orthorhombic Zr11Co4Al9 in Cmmm | DFT-r2SCAN | mean energy for a set of vacant lattice sites: 1.25 eV